DFT results

| Formula | Space group | Theory | Result |
|---|---|---|---|
| Ba2SnOF6 | Cc | r2SCAN | heat capacity Cv at 50 K 60 J/(mol K); heat capacity Cv at 100 K 128 J/(mol K); heat capacity Cv at 200 K 192 J/(mol K); heat capacity Cv at 298 K 217 J/(mol K); heat capacity Cv at 600 K 240 J/(mol K); heat capacity Cv at 1000 K 246 J/(mol K) |
| CsRbPo5 | Cm | r²SCAN+rVV10 | energy above the convex hull 2 meV per atom; cohesive energy 2.56 eV/atom; electronic DOS g(EF) 0.05 per eV per atom; bare Sommerfeld coefficient 0.91 mJ/(mol K²); ρ_calc 6.91 g/cm^3; energy of formation including the spin-orbit interaction -0.528 eV/atom |